When a Sn vacancy in cassiterite (SnO$_{2}$) is calculated with r2SCAN with HSE06 band edges, the unpaired electrons (charge +3) is 1, the unpaired electrons (charge +1) is 1, the unpaired electrons (charge 0) is 0.00, the unpaired electrons (charge -3) is 1 and the unpaired electrons (charge -4) is 0.00.

We ran r2SCAN+rVV10 with HSE06 band edges on the BaZrN$_{2}$(001)/rhombohedral BaTiO$_{3}$(11$\bar{2}$0) interface and found that its valence offset (film less substrate) is 3.11 eV and its conduction offset (film less substrate) is 1.43 eV.

We ran HSE06 hybrid DFT on Na3ScSi2O7 (Pnma) and found that its calculated least direct gap is 5.50 eV and its calculated band gap with spin-orbit coupling is 5.50 eV.

When Zr$_{7}$Ir$_{2}$Te$_{2}$ (Imm2) is calculated with r2SCAN meta-GGA, the states at the Fermi level is 0.88 per eV per atom.